First-principles data

1. orthorhombic PbNa2I4 (space group Cmmm, no. 65): r²SCAN+rVV10 volume 37.4 Å³ per atom
2. tetragonal Pt2Co (space group I4/mmm, no. 139): DFT-r2SCAN volume 14.0 Å³ per atom
3. monoclinic HfPt2O6 (space group C2/m, no. 12): DFT-HSE06 volume 13.8 Å³ per atom
4. Cs3SrV2F9 (space group P-3m1): r²SCAN+U volume 17.3 Å³ per atom